Calculated properties

compound & symmetry & functional & result \\
\hline
Ba2LaCu2TaO8 & P4/mmm & DFT (PBEsol) & volume of the conventional unit cell 186.2 Å³; number of atoms in the cell 14 \\
Cu-Zn-Al compound Cu5Zn2Al & I4/mmm & DFT (LDA) & unit cell volume 188.3 Å³; number of formula units Z 2 \\
La2MgSb4 (lanthanum magnesium antimonide) & P-4m2 & vdW-DF-cx & unit cell volume (7 atoms) 209.4 Å³ \\
Ir-Ru compound IrRu7 & Fm-3m & GFN1-xTB (tight binding) & volume of the conventional unit cell 452.3 Å³; number of atoms in the cell 32 \\
In-Ga compound In3Ga & I4/mmm & DFT (PBEsol) & unit cell volume 189.2 Å³; number of atoms in the cell 8 \\
Ti3Ta2Al11 & P4mm & PET-MAD-S 1.6 (machine-learned potential) & volume of the conventional unit cell 252.5 Å³; number of atoms in the cell 16 \\
Ba3In2P4 (barium indium phosphide) & C2/c & SevenNet-0 (machine-learned potential) & unit cell volume (Z = 4) 1119 Å³; volume per atom 31.08 Å³ \\
Sm-Ni-Ru-Al compound Sm3Ni2RuAl3 & P-62m & DFT (r2SCAN) & cell volume (Z = 1) 172.7 Å³ \\
Ca-Mg compound CaMg & Pm-3m & DFT (r2SCAN) & cell volume V (2 atoms) 62.66 Å³ \\
Au2Pd2SnSb (gold palladium tin antimonide) & R3m & PET-OMAD-S (machine-learned potential) & unit cell volume (hexagonal axes) 367.3 Å³; number of formula units Z 3; volume per atom 20.41 Å³ \\
LiCaSi2 (lithium calcium silicide) & Pnma & r2SCAN+rVV10 & unit cell volume (16 atoms) 318.9 Å³ \\
C4H6N2S2Sn & Pmmn & HSE06+D3 & cell volume V (Z = 2) 425.4 Å³ \\
TaP (tantalum phosphide) & I4_1md & DFT (PBEsol) & unit cell volume 124.0 Å³; number of atoms in the cell 8 \\
Au2Ta4N3 (gold tantalum nitride) & P6_3/mmc & DFT (PBEsol) & unit cell volume (18 atoms) 230.6 Å³ \\
Be2YNbGe2 (beryllium yttrium niobium germanide) & P-3m1 & DFT (r2SCAN) & volume of the conventional unit cell (6 atoms) 93.21 Å³; volume per atom 15.54 Å³ \\
MgSn5Se6 (magnesium tin selenide) & C2/m & hybrid DFT (HSE06) & unit-cell volume (Z = 2) 633.9 Å³; volume per atom 26.41 Å³ \\